Compound	Symmetry	Functional	Cell volume (hexagonal axes) [Å³]	Number of formula units Z	Volume per atom [Å³]
GeSi4C5	R3m	PET-OMAD-S (machine-learned potential)	331.5	3	11.05